Simulation summary

When RuCu (P4mm) is calculated with DFT (PBEsol), the electron-phonon resistivity at 300 K is 21.4 μΩ cm.